At the r2SCAN with HSE06 band edges level, the point defect V_Li in β-Li3BN2 (at (0.25, 0.51, 0.12) on a 4e lattice site) (remark: further charges may be stable) shows a full width at half maximum of the emission band at 300 K for electron capture at charge 0 of 0.60 eV.